compound	symmetry	method	result
WTaS4	P-3m1	rev-vdW-DF2	unit cell volume (Z = 2) 225.1 Å³; volume per atom 18.76 Å³
FeMo2O6	P42/mnm, no. 136	r2SCAN	unit cell volume (18 atoms) 192.6 Å³; volume per atom 10.70 Å³
Sb2O3	Pnma	PBE	unit cell volume 313.0 Å³; number of atoms in the cell 20
Ge3Sn	P-4m2, no. 115	r2SCAN	unit cell volume 103.1 Å³; number of formula units Z 1
SrIrIn2Ga2	Pmma, no. 51	PBEsol	unit cell volume 253.9 Å³; number of formula units Z 2
Rh7Ag	Fm-3m, no. 225	BEEF-vdW	unit cell volume (Z = 4) 471.0 Å³; volume per atom 14.72 Å³
Cd3Se2Te	P63mc, no. 186	PBEsol	unit cell volume 358.9 Å³; number of formula units Z 2
In17Al18BP36	Pm, no. 6	r²SCANh	unit cell volume 1611 Å³; number of atoms in the cell 72